{"formula": "Sn3Ni4Sb", "sg": "Pmm2", "case": "(010) surface plane, 2 Sn termination above 2 Ni", "xc": "r²SCAN", "work function [eV]": 3.92}
{"formula": "CuZnCr4Se8", "sg": "F-43m", "case": "(110) surface, ending in half a plane of Se over half a plane of Cr, half a plane of Se and CuZnCr2Se4", "xc": "r²SCAN", "work function [eV]": 5.58}
{"formula": "Ir3B2", "sg": "Imma", "case": "(011) surface, ending in Ir over IrB", "xc": "r²SCAN", "work function [eV]": 5.08}
{"formula": "L10 PtCr", "case": "(101) surface plane", "xc": "r²SCAN", "work function [eV]": 4.73}
{"formula": "Ga4Mn3", "sg": "R-3m", "case": "(0001) surface plane, 19.5 Å film", "xc": "r²SCAN", "work function [eV]": 4.56}
{"formula": "RuCeB2", "sg": "Pnma", "case": "(001) surface plane, 2 B termination above 2 B", "xc": "r²SCAN", "work function [eV]": 4.45}
{"formula": "HfWRe", "sg": "Imma", "case": "(110) surface", "xc": "r²SCAN", "work function [eV]": 4.08}
{"formula": "Nb8La3O24", "sg": "C2/m", "case": "(20-1) surface plane, a half-occupied layer of La2O2 termination above 2 O", "xc": "r²SCAN", "work function [eV]": 3.30}
{"formula": "B20 CrGe", "sg": "P213", "case": "(001) surface, 9.4 Å film", "xc": "DFT-LDA", "remark": "doubtful", "work function [eV]": 4.54}
{"formula": "W4Ta", "sg": "I4/m", "case": "(100) surface plane, 14.2 Å film", "xc": "HSE", "work function [eV]": 4.39}
{"formula": "InNi2La2", "sg": "P4/mbm", "case": "(110) surface plane, a half-occupied layer of La termination above Ni", "xc": "r²SCAN", "work function [eV]": 3.18}
{"formula": "RuDyB2", "sg": "Pnma", "case": "(011) surface plane", "xc": "r²SCAN", "work function [eV]": 2.43}
{"formula": "NbTiAs2", "sg": "P21/m", "case": "(101) surface plane", "xc": "r²SCAN", "work function [eV]": 4.48}
{"formula": "CuIrMg4", "sg": "P4/mmm", "case": "(110) surface plane, 9.1 Å film", "xc": "r²SCAN+SOC", "work function [eV]": 4.07}
{"formula": "InCo2Np2", "sg": "P4/mbm", "case": "(110) surface plane, Co termination above Np2Co2", "xc": "r²SCAN", "work function [eV]": 4.12}
{"formula": "In5CoDy", "sg": "P4/mmm", "case": "(100) surface plane, a half-occupied layer of In termination above DyCoIn2", "xc": "r²SCAN", "work function [eV]": 4.23}
{"formula": "Sn2Sc6O", "sg": "P-3m1", "case": "(0001) surface plane, 10.2 Å film", "xc": "r²SCAN", "work function [eV]": 3.83}
{"formula": "Co2Sc7Te2", "sg": "Imm2", "case": "(010) surface plane", "xc": "r²SCAN", "work function [eV]": 3.82}
{"formula": "Ga3Ti10As3", "sg": "P-62m", "case": "(10-12) surface plane", "xc": "r²SCAN", "work function [eV]": 4.11}
{"formula": "BiAu2Er5", "sg": "I4/mcm", "case": "(110) surface plane, a half-occupied layer of Er termination above Au", "xc": "r²SCAN", "work function [eV]": 3.48}
{"formula": "HfZrN", "sg": "Cmmm", "case": "(100) surface", "xc": "r²SCAN", "work function [eV]": 3.57}
{"formula": "YIrSi", "sg": "Pnma", "case": "(100) surface, ending in Ir over Si", "xc": "r²SCAN", "work function [eV]": 5.08}
{"formula": "MnW2VB4", "sg": "Pmm2", "case": "(001) surface plane, B termination above W and V", "xc": "r²SCAN", "work function [eV]": 4.59}
{"formula": "Ni3Co", "sg": "R-3m", "case": "(0001) surface plane, Ni termination above Ni and Co", "xc": "r²SCAN", "work function [eV]": 4.93}
{"formula": "HfTaRu2", "sg": "Fm-3m", "case": "(111) surface", "xc": "r²SCAN", "work function [eV]": 3.38}
{"formula": "FeB2", "sg": "Pnma", "case": "(010) surface plane, B termination above Fe", "xc": "r²SCAN", "work function [eV]": 5.54}
{"formula": "Y5Pt2Sb", "sg": "I4/mcm", "case": "(001) surface, ending in Sb over 2 Y", "xc": "r²SCAN", "work function [eV]": 4.46}
{"formula": "TiAsTe", "sg": "Immm", "case": "(011) surface plane", "xc": "r²SCAN", "work function [eV]": 4.98}
{"formula": "Nd2Li2Ge3", "sg": "Cmcm", "case": "(010) surface plane, a half-occupied layer of Nd termination above 2 Ge", "xc": "r²SCAN", "work function [eV]": 2.14}
{"formula": "SnPt5Si", "sg": "P4/mmm", "case": "(100) surface plane, Pt3Si termination above Pt2Sn", "xc": "r²SCAN", "work function [eV]": 5.35}
{"formula": "Y3CuGa2Al3", "sg": "P-62m", "case": "(10-10) surface, 12.0 Å film", "xc": "HSEsol", "work function [eV]": 3.38}
{"formula": "HfTi2VO8", "case": "(001) film, about 10 Å thick (on the ordered crystal's own axes)", "xc": "r²SCAN", "work function [eV]": 5.82}